Calculated properties

formula & symmetry & functional & result \\
\hline
Ag2Mg5Cd3I18 & P321 & self-consistent phonons (a learned potential corrected by r²SCAN+rVV10, on DFT's structure as the potential relaxed it when warm) & anharmonicity measure σ^A at 300 K without zero-point motion (SCPH, r2SCAN-corrected potential) 0.35; static frequency of the softest cell-doubling mode at 300 K (SCPH, r2SCAN-corrected potential) 9 cm⁻¹; static-limit frequency of the softest q = 0 optical phonon at 300 K from SCPH with a machine-learned force field corrected to r²SCAN 10 cm⁻¹; lowest optical ω$_{static}$(Γ), if polar (SCPH, 300 K, r2SCAN-corrected MLP) 10 cm⁻¹; minimum static SCPH frequency in the supercell at 300 K with a machine-learned potential corrected to r2SCAN 9 cm⁻¹; S$_{vib}$ (300 K, SCPH, r2SCAN-corrected MLIP) 1338 J/(mol K) \\
BiSn4PTe4 & R3m & self-consistent phonons (a learned potential corrected by r²SCAN, on DFT's structure as the potential relaxed it when warm) & anharmonicity measure σ^A at 300 K without zero-point motion (SCPH, r2SCAN-corrected potential) 0.38; static frequency of the softest cell-doubling mode at 300 K (SCPH, r2SCAN-corrected potential) -7 cm⁻¹; static-limit frequency of the softest q = 0 optical phonon at 300 K from SCPH with a machine-learned force field corrected to r²SCAN -6 cm⁻¹; minimum static SCPH frequency in the supercell at 300 K with a machine-learned potential corrected to r2SCAN -7 cm⁻¹; S$_{vib}$ (300 K, SCPH, r2SCAN-corrected MLIP) 491 J/(mol K); SCPH lattice vibrational free energy at 300 K (r2SCAN-corrected machine-learned force field) -75.1 meV/atom \\